Within r²SCAN, Ag3MgLa4 (Pmmm, orthorhombic) is found to have a width of hyperbolic range of 0.00 eV and a mean interband ε2 from 800 to 2500 nm of 31.

Within HSE06, the Be-Zr pair (Be_Ga–Zr_Ga) in β-Ga2O3 (C2/m, monoclinic) (remark: shallow levels aren't counted) is found to have a highest stable charge of 1 e and a lowest stable charge of 0 e.

Holes trapped by the film itself in amorphous La18.18Hf18.18O63.64 (at.%) (avg. over sites) was studied in HSE06 (remark: this method missed its lab check; a learned potential made the glass), where its vertical level above valence band (charge +1 to 0) equals 2.45 eV and its vertical level below conduction band (charge +1 to 0) equals 2.88 eV.

Within r²SCAN, Ag4BaGe (Cmcm, orthorhombic) is found to have a plasma frequency of 2.77 eV, a rms Fermi velocity of 4.93 ×10⁵ m/s, a resistivity times mean free path of 33.6 ×10⁻¹⁶ Ω m², a lowest plasma frequency of 2.37 eV, a highest plasma frequency of 2.98 eV and a resistivity times mean free path along best axis of 29.7 ×10⁻¹⁶ Ω m².

TlAlCl4 (Pnma) was studied in r2SCAN with spin–orbit coupling, where its valence spin splitting equals 0.00 meV, its valence spin splitting coefficient α equals 0.00 eV Å, its conduction spin splitting equals 0.00 meV and its conduction spin splitting coefficient α equals 0.00 eV Å.

BiAgO3 (C2/m, monoclinic) was studied in r²SCAN, where its permittivity at 633 nm (ε1) equals 5.3 and its permittivity at 633 nm (ε2) equals 4.1.

The (112) surface of Sc4MgAg3 (Pmmm) was studied in r²SCAN, where its work function equals 3.75 eV.

Within r2SCAN+U, dwornikite (NiSO4·H2O) (300 K) is found to have a frequency below which heat is carried in 100 nm grains (50%) of 87 cm-1.